DFT results

r²SCAN+rVV10 predicts that AsSr in P63/mmc has a unit-cell volume of 120.3 Å³ and a number of formula units Z of 2. GGA-PBEsol predicts that PdAu in Cm has a unit cell volume of 252.0 Å³, a number of atoms in the cell of 16 and a volume per atom of 15.75 Å³. r²SCAN+U+rVV10 predicts that Br9Mn2Rb3Tl in P-3m1 has a unit-cell volume (15 atoms) of 488.1 Å³. r²SCAN predicts that BaBiHgNa in F-43m has a cell volume of 540.3 Å³ and a number of atoms in the cell of 16. GGA-PBEsol predicts that N4NbTiZr2 in Pmm2 has a unit-cell volume (8 atoms) of 86.47 Å³ and a volume per atom of 10.81 Å³. r²SCAN+rVV10 gives Ba11Sb4Te5 in Cc a unit cell volume (80 atoms) of 3370 Å³. r²SCAN gives Cd2K3O6Sb in C2/m a cell volume V of 352.1 Å³, a number of formula units Z of 2 and a volume per atom of 14.67 Å³. vdW-DF3-opt1 gives AlBN2 in Pmc21 a cell volume of 65.05 Å³ and a number of formula units Z of 2. r²SCAN predicts that LuBiO3 in R3c has a volume of the unit cell (hexagonal axes) of 457.5 Å³ and a number of formula units Z of 6. GFN1-xTB (tight binding) predicts that MoNbS8W2 in P3m1 has a cell volume V of 204.0 Å³ and a number of atoms in the cell of 12. r²SCAN predicts that CdF6GaLi in P312 has a volume of the unit cell of 105.8 Å³ and a number of formula units Z of 1. r²SCAN+U+rVV10 predicts that FePtCl6·6H2O in P-1 has a volume of the conventional unit cell of 324.5 Å³ and a number of formula units Z of 1. PBE+U predicts that FeGe3KO8 in P-1 has a volume of the conventional unit cell (Z = 2) of 436.0 Å³. r²SCAN+U gives F5Fe2 in C2/c a volume of the conventional unit cell (Z = 4) of 357.3 Å³ and a volume per atom of 12.76 Å³. r²SCAN gives Sc8In7HfF48 in R-3 a volume of the unit cell (hexagonal axes, 192 atoms) of 2974 Å³. HSE06+D3 gives BrCl3 in P21 a volume of the unit cell of 220.0 Å³ and a number of formula units Z of 2. PET-OMat-S (machine-learned potential) gives CaY2TeSe3 in Pm a unit cell volume of 213.0 Å³, a number of atoms in the cell of 7 and a volume per atom of 30.43 Å³. r²SCAN+rVV10 predicts that Bi2Mg2Te5 in P-3m1 has a unit cell volume (9 atoms) of 311.7 Å³ and a volume per atom of 34.63 Å³. rVV10 predicts that Po3SeS5 in P1 has a unit cell volume of 248.9 Å³ and a number of formula units Z of 1. r²SCAN gives CoGa2Ir2MgTi2 in P-4m2 a volume of the conventional unit cell (Z = 1) of 114.5 Å³. HSEsol predicts that Bi2Sc3Se in Immm has a unit-cell volume of 287.2 Å³ and a number of formula units Z of 2. MACE-MPA-0 (machine-learned potential) gives AsSb in R3m a volume of the unit cell (hexagonal axes) of 163.6 Å³, a number of formula units Z of 3 and a volume per atom of 27.26 Å³. SevenNet-0 (machine-learned potential) predicts that Y2Zr2BiSb in Cmmm has a volume of the unit cell of 628.4 Å³ and a number of atoms in the cell of 24. rVV10 predicts that AsB2N in P-4m2 has a unit-cell volume of 39.64 Å³, a number of formula units Z of 1 and a volume per atom of 9.910 Å³.